[r²SCAN] hexagonal AsMnNi in P-62m, #189: mean Bader atomic volume of manganese = 11.2 Å3, mean Bader atomic volume of nickel = 11.9 Å3, mean Bader atomic volume of arsenic = 17.9 Å3
[r²SCAN] Ni15InAl4 in P4/mmm: E_form = -0.34 eV atom⁻¹
[r²SCAN with the coupling to phonons] hexagonal Ba₂CuZn in P6₃/mmc, #194: Sommerfeld coefficient γ (r2SCAN, SOC-corrected where applicable) = 12.13 mJ/(mol K²)
[r²SCAN] antifluorite diberyllium carbide: vibrational free energy at 50 K = 116 meV atom⁻¹, vibrational free energy at 100 K = 116 meV atom⁻¹, vibrational free energy at 200 K = 115 meV atom⁻¹, vibrational free energy at 298 K = 111 meV atom⁻¹, vibrational free energy at 600 K = 72 meV atom⁻¹, vibrational free energy at 1000 K = -29 meV atom⁻¹